Simulation summary

HSE gives Na$_{2}$BiSbO$_{6}$ (space group R3) a theoretical direct gap E$_{g}$^dir of 3.41 eV, a theoretical fundamental gap including spin–orbit effects of 3.33 eV, a D$_{calc}$ of 5.73 g/cm^3 and a formation energy with respect to competing phases of 3 meV atom⁻¹. r²SCAN predicts that Mn$_{2}$Au$_{3}$ (space group C2/m) has an EFG tensor eigenvalue V$_{zz}$ for Mn of 1.19 ×10²¹ V/m², a η$_{Q}$(Mn) of 0.14, a Mn quadrupolar coupling constant C$_{Q}$ (absolute value) of 9.52 MHz and a highest pure quadrupole resonance frequency of manganese of 2.84 MHz. r2SCAN+rVV10 with HSE06 band edges predicts that the Fm$\bar{3}$m lanthanum monoselenide (100)/P4$_{2}$/mnm tin dioxide (100) contact (remark: this method failed a lab check: a barrier's change between two metals on one substrate) has an E$_{c}$ − E$_{F}$ at the interface of -0.78 eV and an E$_{F}$ − E$_{v}$ at the interface of 3.63 eV. HSE gives Y$_{6}$Cr$_{2}$InN$_{3}$ (space group C2/m) (remark: not the ground state) a theoretical electronic band gap of 0.00 eV. AMSET without the carriers' screening of phonons (r2SCAN's bands fitted to HSE06's, with spin-orbit coupling) gives Cu$_{2}$SiTe$_{3}$ (space group Cmc2$_{1}$) (temperature: 600, bands: hse06, carriers: holes, doping: 19) a Seebeck coefficient calculated with AMSET at 600 K and a hole concentration of 10¹⁹ cm⁻³ of 343 uV/K, an AMSET-calculated p-type power factor maximized over carrier concentration at 600 K of 37.7 μW/(cm K²), a maximum p-type power factor along the best axis at 600 K from AMSET of 45.6 μW/(cm K²), an AMSET peak σS² along the most favorable axis divided by σS² along the least favorable axis at equal p-type doping and 600 K of 2.0 and a maximum p-type thermoelectric figure of merit at 600 K (assumed κ$_{L}$) of 1.19. r²SCAN predicts that La$_{3}$Mg$_{2}$In (space group P4/mmm) has an interband imaginary permittivity ε″ at 3 eV of 11 and an interband imaginary permittivity ε″ at 5 eV of 5.0. r2SCAN+rVV10 gives a-(Al$_{2}$O$_{3}$)$_{0.252}$(Nb$_{2}$O$_{5}$)$_{0.073}$(TeO$_{2}$)$_{0.675}$ (remark: a learned potential made the glass) an optical dielectric constant of 3.84 and a static dielectric constant κ of 14.9. r2SCAN+U predicts that NiPtO$_{3}$ (space group R$\bar{3}$) has a hole effective mass in the ab plane of 8.7 m0 and a hole effective mass along the c axis of 13 m0. r2SCAN+rVV10 predicts that AlZrBr7 (space group Pc) has an energy separation between the two highest valence bands of 0.00 eV. EV93 gives Rb$_{2}$Se (rubidium selenide) (space group Fdd2) a mean clamped-ion dielectric constant of 3.337 and a static refractive index n(0) averaged over directions of 1.827. r²SCAN predicts that YAgW$_{2}$O$_{8}$ (space group P2/c) has a modulus of elasticity in shear of 36.5 GPa, a Young's modulus of 98.3 GPa, a Poisson coefficient of 0.35, a D$_{calc}$ of 7.52 g/cm^3, a modulus of hydrostatic compression of 94.1 GPa and an elastic anisotropy (universal index) of 2.0. r²SCAN predicts that the (110) surface of cubic La2O3 (space group Ia-3) has a γ$_{surf}$ of 0.92 J m-2. r2SCAN+rVV10 gives RbNa$_{2}$I$_{3}$ (space group Immm) a m$_{e}$* of 0.33 m0. GGA-PBEsol predicts that Y2NS (space group P63/mmc) has a density of electronic states g(E) within roughly 0.2 eV on either side of the Fermi level of 0.348 states/eV per atom, a Hill-averaged shear modulus G$_{H}$ of 86.56 GPa, a Young's modulus E in the Hill approximation of 212.3 GPa, a C$_{11}$ of 228.4 GPa, a C$_{12}$ of 72.78 GPa and a C$_{13}$ of 77.29 GPa. r²SCAN predicts that Ba$_{2}$CaPd$_{3}$O$_{6}$ (space group Fmmm) has a nearest-neighbour Pd–O distance of 2.03 angstrom, a nearest-neighbour Ca–O distance of 2.37 angstrom and a nearest-neighbour Ba–O distance of 2.76 angstrom. r2SCAN+SOC predicts that conduction-band electrons in K$_{2}$NiAs$_{2}$ (space group Cmcm) (remark: The undoped crystal's own electrons and holes change the coefficient by 10 μV/K or more up to 10¹⁸ per cm³ at 300 K, up to 10¹⁹ at 600 K and up to 10²⁰ at 900 K, and the second set's often at heavier doping and lower temperature too. Those values hang on the gap, and on giving electrons and holes the same relaxation time. r2SCAN usually makes a gap too narrow. HSE06 gives these bands a gap of 1.41 eV) has a peak thermoelectric power factor per relaxation time at 300 K for a thermopower magnitude of 100 μV/K or more of 16 ×10¹⁰ W/(m K² s).